BaCo₂Ge₂ (space group No. 139) by DFT (r2SCAN) => vibrational free energy (50 K) 29 meV/atom, vibrational free energy (100 K) 25 meV/atom, vibrational free energy (200 K) 5 meV/atom, vibrational free energy (298 K) -27 meV/atom, vibrational free energy (600 K) -166 meV/atom, vibrational free energy (1000 K) -410 meV/atom
Na5Co2S4Br (space group I4mm) by DFT (r2SCAN) => vibrational free energy (50 K) 32 meV/atom, vibrational free energy (100 K) 28 meV/atom, vibrational free energy (200 K) 9 meV/atom, vibrational free energy (298 K) -20 meV/atom, vibrational free energy (600 K) -153 meV/atom, vibrational free energy (1000 K) -389 meV/atom
La₂MnZrS₆ (space group No. 14) by DFT (r2SCAN) => vibrational free energy (50 K) 33 meV/atom, vibrational free energy (100 K) 30 meV/atom, vibrational free energy (200 K) 11 meV/atom, vibrational free energy (298 K) -17 meV/atom, vibrational free energy (600 K) -148 meV/atom, vibrational free energy (1000 K) -380 meV/atom
BaRuOF₄ (space group No. 57) by DFT (r2SCAN) => vibrational free energy (50 K) 51 meV/atom, vibrational free energy (100 K) 48 meV/atom, vibrational free energy (200 K) 35 meV/atom, vibrational free energy (298 K) 12 meV/atom, vibrational free energy (600 K) -96 meV/atom, vibrational free energy (1000 K) -296 meV/atom
akimotoite (MgSiO3) (space group R-3) by DFT (r2SCAN) => vibrational free energy (50 K) 94 meV/atom, vibrational free energy (100 K) 94 meV/atom, vibrational free energy (200 K) 90 meV/atom, vibrational free energy (298 K) 82 meV/atom, vibrational free energy (600 K) 26 meV/atom, vibrational free energy (1000 K) -99 meV/atom
BaYAgSe₂S (space group No. 63) by r2SCAN+rVV10 => vibrational free energy (50 K) 24 meV/atom, vibrational free energy (100 K) 19 meV/atom, vibrational free energy (200 K) -6 meV/atom, vibrational free energy (298 K) -41 meV/atom, vibrational free energy (600 K) -194 meV/atom, vibrational free energy (1000 K) -456 meV/atom
Ca₄TiN₄ (space group No. 2) by DFT (r2SCAN) => vibrational free energy (50 K) 60 meV/atom, vibrational free energy (100 K) 59 meV/atom, vibrational free energy (200 K) 50 meV/atom, vibrational free energy (298 K) 33 meV/atom, vibrational free energy (600 K) -56 meV/atom, vibrational free energy (1000 K) -230 meV/atom
Ba₂InSbO (space group No. 11) by r2SCAN+rVV10 => vibrational free energy (50 K) 24 meV/atom, vibrational free energy (100 K) 17 meV/atom, vibrational free energy (200 K) -10 meV/atom, vibrational free energy (298 K) -48 meV/atom, vibrational free energy (600 K) -208 meV/atom, vibrational free energy (1000 K) -480 meV/atom
Ge₂SbSe₃ (space group No. 11) by r2SCAN+rVV10 => vibrational free energy (50 K) 22 meV/atom, vibrational free energy (100 K) 16 meV/atom, vibrational free energy (200 K) -10 meV/atom, vibrational free energy (298 K) -48 meV/atom, vibrational free energy (600 K) -208 meV/atom, vibrational free energy (1000 K) -479 meV/atom
Ba2N2I (space group C2/c) by r2SCAN+rVV10 => vibrational free energy (50 K) 43 meV/atom, vibrational free energy (100 K) 38 meV/atom, vibrational free energy (200 K) 16 meV/atom, vibrational free energy (298 K) -16 meV/atom, vibrational free energy (600 K) -154 meV/atom, vibrational free energy (1000 K) -393 meV/atom
Ba₃Zr₂MoO₉ (space group No. 12) by r2SCAN+U => vibrational free energy (50 K) 54 meV/atom, vibrational free energy (100 K) 52 meV/atom, vibrational free energy (200 K) 39 meV/atom, vibrational free energy (298 K) 18 meV/atom, vibrational free energy (600 K) -84 meV/atom, vibrational free energy (1000 K) -277 meV/atom
Zn₂InCr₃S₈ (space group No. 166) by DFT (r2SCAN) => vibrational free energy (50 K) 43 meV/atom, vibrational free energy (100 K) 41 meV/atom, vibrational free energy (200 K) 28 meV/atom, vibrational free energy (298 K) 6 meV/atom, vibrational free energy (600 K) -103 meV/atom, vibrational free energy (1000 K) -306 meV/atom
AgP₂O₆ (space group No. 63) by DFT (r2SCAN) => vibrational free energy (50 K) 93 meV/atom, vibrational free energy (100 K) 91 meV/atom, vibrational free energy (200 K) 83 meV/atom, vibrational free energy (298 K) 68 meV/atom, vibrational free energy (600 K) -8 meV/atom, vibrational free energy (1000 K) -159 meV/atom
Cr2VS4 (space group Cm) by DFT (r2SCAN) => vibrational free energy (50 K) 46 meV/atom, vibrational free energy (100 K) 45 meV/atom, vibrational free energy (200 K) 34 meV/atom, vibrational free energy (298 K) 13 meV/atom, vibrational free energy (600 K) -89 meV/atom, vibrational free energy (1000 K) -283 meV/atom
Sc3SbTe2 (space group Immm) by r2SCAN+rVV10 => vibrational free energy (50 K) 25 meV/atom, vibrational free energy (100 K) 20 meV/atom, vibrational free energy (200 K) -3 meV/atom, vibrational free energy (298 K) -37 meV/atom, vibrational free energy (600 K) -186 meV/atom, vibrational free energy (1000 K) -442 meV/atom
La(SeO3)F (space group P21/m) by DFT (r2SCAN) => vibrational free energy (50 K) 54 meV/atom, vibrational free energy (100 K) 51 meV/atom, vibrational free energy (200 K) 35 meV/atom, vibrational free energy (298 K) 10 meV/atom, vibrational free energy (600 K) -104 meV/atom, vibrational free energy (1000 K) -311 meV/atom